Computed values

SrZn3O4 in P2/c by r2SCAN+rVV10 => net magnetic moment 0.00 μB per formula unit
ScAg$_2$CoF$_7$ in Imma by PBE+U => net magnetic moment 0.00 μB per formula unit
La$_2$AcS$_4$ in I$\bar{4}$2d by r²SCAN => net magnetic moment 0.00 μB per formula unit
VSeBr in P21/m by HSE06+D3 (remark: another spin order may be lower) => net magnetic moment 2.00 μB per formula unit